DFT results

* Cr1 Na3 O6 Y2 (C2/m): r2SCAN+U E_hull 63 meV atom⁻¹, density ρ 4.34 g cm⁻³
* B1 In2 N4 Sc1 (R3m): SG4 calculated E_gap 0.72 eV